First-principles data

r2SCAN run on orthorhombic Fe4 Ga11 Mn9 (space group Cmmm), (310) slab finished: surface energy = 1.36 J/m²
r²SCAN+rVV10 run on rhombohedral Bi3 Se2 Te2 (space group R-3m), (0001) slab finished: surface energy = 0.16 J/m²
r²SCAN+rVV10 run on Ca3SnSe4 (space group P4/mmm), (111) surface finished: surface energy = 0.55 J/m²
r²SCAN+rVV10 run on monoclinic N2 Te3 Y4 (space group P21/c), (001) slab, terminated by Te over 2 Te finished: surface energy = 0.73 J/m²
r2SCAN run on CuGeP2 (space group I-42d), (110) surface, 7.5 Å film finished: surface energy = 0.88 J/m²
r2SCAN run on cubic Dy3 In1 N1 (space group Pm-3m), (111) slab, terminated by half a plane of N over Dy3In finished: surface energy = 1.52 J/m²
r2SCAN run on monoclinic C3 Mo2 Zr2 (space group C2/m), (201) slab finished: surface energy = 2.30 J/m²
r2SCAN run on hexagonal Co3 Ga1 Nb2 (space group P63/mmc), (11-20) slab finished: surface energy = 2.45 J/m²
r2SCAN run on GdCu4Hg (space group F-43m), (210) surface finished: surface energy = 1.53 J/m²
r²SCAN+U run on orthorhombic Fe2 Na1 O6 Sb1 (space group Pbcm), (010) slab finished: surface energy = 1.07 J/m²
r2SCAN run on tetragonal Dy2 O2 Pb1 (space group I4/mmm), (103) slab finished: surface energy = 0.83 J/m²
r2SCAN run on Ti4N3 (space group Cmmm), (201) surface, ending in Ti4N3 over Ti4N3 finished: surface energy = 1.69 J/m²
r2SCAN run on tetragonal Cd1 Mg1 Se2 (space group P-4m2), (001) slab finished: surface energy = 0.53 J/m²
r2SCAN run on orthorhombic Co6 Ga1 Mn5 (space group Cmmm), (100) slab finished: surface energy = 2.30 J/m²
r2SCAN run on ZrTa2C2 (space group R-3m), (01-15) surface finished: surface energy = 2.23 J/m²
HSE06 run on ScAg8Zn2 (space group C2/m), (110) surface, 11.9 Å film (remark: doubtful: it includes the strain energy of another functional's geometry) finished: surface energy = 1.14 J/m²
r2SCAN run on tetragonal Os1 Zr3 (space group I-42m), (112) slab finished: surface energy = 1.79 J/m²
r²SCAN+rVV10 run on TlNbI3Br2Cl (space group Cc), (111) surface finished: surface energy = 0.15 J/m²
r2SCAN run on cubic Ce3 N4 (space group I-43d), (321) slab (remark: perhaps lowered by a distortion) finished: surface energy = 1.16 J/m²
r2SCAN run on spinel CdCr2Se4, (311) slab finished: surface energy = 0.75 J/m²
r2SCAN run on triclinic O6 Ta2 Ti1 (space group P-1), (01-1) slab finished: surface energy = 1.39 J/m²
r2SCAN run on rutile MgF2, (210) slab finished: surface energy = 0.93 J/m²
r2SCAN run on tetragonal Co4 Fe5 (space group I4/mmm), (110) slab finished: surface energy = 2.68 J/m²
optB88-vdW run on tetragonal Al1 Cu1 Ga1 (space group P4/nmm), (100) slab, film thickness 4.1 Å (remark: doubtful: it includes the strain energy of another functional's geometry) finished: surface energy = 1.06 J/m²
HSE03 run on rhombohedral Al4 Ni1 Pt1 Ru2 (space group R-3m), (11-20) slab, film thickness 4.2 Å (remark: doubtful: it includes the strain energy of another functional's geometry) finished: surface energy = 2.18 J/m²
PET-OMat-S (machine-learned potential) run on cubic As1 Fe1 Mn2 (space group F-43m), (110) slab, film thickness 4.0 Å finished: surface energy = 1.38 J/m²
r2SCAN run on cubic B6 Na1 (space group Pm-3m), (111) slab finished: surface energy = 1.55 J/m²
r2SCAN run on LaZn2PN4 (space group P3121), (0001) surface finished: surface energy = 1.69 J/m²
LDA run on tetragonal scheelite BiVO4, (101) slab, film thickness 14.0 Å (remark: doubtful: it includes the strain energy of another functional's geometry) finished: surface energy = 0.69 J/m²
r²SCAN+rVV10 run on orthorhombic Cs2 Mo1 S4 (space group Pnma), (100) slab, terminated by CsS over CsS2 finished: surface energy = 0.26 J/m²
r2SCAN run on orthorhombic La2 S5 Zr1 (space group Pnma), (011) slab, terminated by La over S finished: surface energy = 0.62 J/m²
PBEsol+D3(BJ) run on tetragonal Ag1 Ca1 Sr1 (space group I4mm), (100) slab, film thickness 9.5 Å (remark: doubtful: it includes the strain energy of another functional's geometry) finished: surface energy = 0.87 J/m²